Within r2SCAN+rVV10, tetragonal InGa2Se4 in P-42m is found to have a field gradient Vzz (In) of -2.31 ×10²¹ V/m², a field gradient's asymmetry (In) of 0.00, a quadrupole coupling size (In) of 43.1 MHz, a highest NQR line (In) of 7.18 MHz, a field gradient Vzz (Ga) of -0.91 ×10²¹ V/m² and a field gradient's asymmetry (Ga) of 0.62.
Within DFT-r2SCAN, tetragonal La5Au2Bi in I4/mcm (remark: metallic, and in good metals electrons carry most of the heat) is found to have a bulk over shear modulus of 3.09, a longitudinal sound speed of 2.89 km/s, a transverse sound speed of 1.37 km/s, a mean sound speed of 1.54 km/s, a Debye temperature of 145 K and a minimum lattice thermal conductivity of 0.31 W/(m K).
Within DFT-r2SCAN, rhombohedral ordered MgS0.5Se0.5 in R-3m (biaxial ε_∥ = -0.5%, (0001) plane) is found to have a lowest optical phonon at the zone centre (negative if imaginary) of 139.9 cm⁻¹, a mean lattice thermal conductivity at 300 K of 6.089 W/(m K), a lattice thermal conductivity across the c axis at 300 K of 6.140 W/(m K), a lattice thermal conductivity along the c axis at 300 K of 5.987 W/(m K) and a mean lattice thermal conductivity at 300 K with a single isotope of each element of 6.279 W/(m K).
monoclinic KGeVTe3 in P2_1/m was studied in r2SCAN+rVV10, where its sizes of spin moments (with spin-orbit coupling, V) equals 2.10 μB and its net spin moment (with spin-orbit coupling) equals 2.03 μB per formula unit.
Within r2SCAN+D3(BJ)-ATM, orthorhombic Bi4TeSO12 in C222 is found to have a highest zone-centre vibration of the computed cell of 1052 cm⁻¹.
Within r2SCAN+rVV10, antiperovskite Y3AlC is found to have a volume of 23.2 Å³/atom.
Within DFT-r2SCAN, rhombohedral BaPdCuIn in R3m is found to have an electrons per atom (filled shells, In 5s) of 1.4, a band centre from the Fermi level (filled shells, In 5s) of -5.96 eV, an electrons per atom (filled shells, In 5p) of 2.7 and a band centre from the Fermi level (filled shells, In 5p) of -2.38 eV.
AgInGa4S4Se4 in P-42m was studied in PET-OMAD-S (machine-learned potential) (remark: without LO-TO splitting), where its highest zone-center phonon equals 328 cm-1.